Computed values

MACE-MPA-0 (machine-learned potential) gives SiGe5N8 (space group Pm) a unit cell volume of 172.2 Å³, a number of formula units Z of 1 and a volume per atom of 12.30 Å³.